Crystal; Symmetry; Theory; Remark; Total spin moment per formula unit [μB]
hexagonal BiPdTe; P63/mmc, No. 194; r2SCAN+rVV10; -; 0.00
rhombohedral InGaCrAlO6; R3, No. 146; DFT (PBEsol); another spin order may be lower; 3.0
rhombohedral CsCN (cesium cyanide); R3m, No. 160; r2SCAN meta-GGA; -; 0.00
rhombohedral Ba2PbHfO6; R-3, No. 148; HSE06 hybrid DFT; -; 0.00
MgRh6As4; R-3m; r2SCAN meta-GGA; -; 0.00
BaSrCu4Se4; Pmn21; r2SCAN+rVV10; -; 0.00
tetragonal Fe6GaIn; P4/mmm, No. 123; HSE06 hybrid DFT; "doubtful: it relaxed to a cell whose proportions differ from the given one's by over 8%; another spin order may be lower"; 17.11
Mn3Co4Pb; P4/mmm; r2SCAN meta-GGA; another spin order may be lower; 14.12
CsSr5N10; P4/nmm; r2SCAN+rVV10; -; 0.09
monoclinic Ba2Sr2HfZr3O12; Pm, No. 6; r2SCAN meta-GGA; -; 0.00
cubic HgIn2O4; Fd-3m, No. 227; r2SCAN meta-GGA; -; 0.00
CsAu2Te; R-3m; r2SCAN+rVV10; -; 0.00
Ti8C3N4; C2/m; r2SCAN meta-GGA; -; 0.00
hexagonal UCoAl4; P-62m, No. 189; r2SCAN meta-GGA; "doubtful; other calculations of this phase find no net moment"; 2.22
monoclinic BaMn5O6; C2, No. 5; r2SCAN+U; -; 0.00
Lu5Re2O12; C2/m; DFT (PBEsol); -; 0.00
NiWO4; P2/c; BEEF-vdW; not the ground state; 2.00
cubic Cs2PbSnI6; Fm-3m, No. 225; r2SCAN+rVV10; -; 0.00
tetragonal Tl2CaF4; I4/mmm, No. 139; r2SCAN+rVV10; -; 0.00
orthorhombic K2CO2(CO3); Amm2, No. 38; r2SCAN meta-GGA; -; 0.00
Fe7Al; Im-3m; r2SCAN meta-GGA; -; 17.89
orthorhombic K5HfO3N; Pbca, No. 61; r2SCAN meta-GGA; -; 0.00
Mn2AlZn; P4/mmm; HISS; other calculations of this phase find no net moment; 8.03
monoclinic KPb5ScO12; Cm, No. 8; r2SCAN+rVV10; -; 0.00